DFT results

At the r²SCAN level, Nb3SiS6 (P6322) shows an average interband contribution to Im(ε) in the 800–2500 nm range of 3.3.
At the r²SCAN level, Ta2Pd9Ga (P4/mmm) shows an average interband contribution to Im(ε) in the 800–2500 nm range of 26.
At the r2SCAN+rVV10 level, tetragonal Y₅Sb₄S (I4/m, #87) shows an average interband contribution to Im(ε) in the 800–2500 nm range of 3.6.
At the r²SCAN level, monoclinic nickel palladium arsenide NiPdAs₄ (P2₁/c, #14) shows an average interband contribution to Im(ε) in the 800–2500 nm range of 30.